DFT results

Q: What does HSE06 hybrid DFT give for γ-CuBr?
A: The theoretical lowest direct bandgap is 2.20 eV.
Experimentally, CuBr (F-43m) has a band gap of 3.0 eV.

Task: estimate the DFT (PBE) result for CrLi₂O₄ (space group Pmn2₁).
Answer: D_calc 2.33 g/cm3, energy above the convex hull of competing phases 17 meV per atom and cohesive energy (E_coh) 4.89 eV atom⁻¹
In the lab, CrLi2O4 (phenacite structure, R-3) shows a density of 2.426 g/cm³.

Q: What does HSE06 hybrid DFT give for Bi₂KSbO₆ (space group R3)?
A: The theoretical band-gap energy is 3.62 eV.

Task: estimate the r2SCAN+rVV10 result for TlRb₂Sb₃ (space group R3m).
Answer: formation enthalpy -0.38 eV atom⁻¹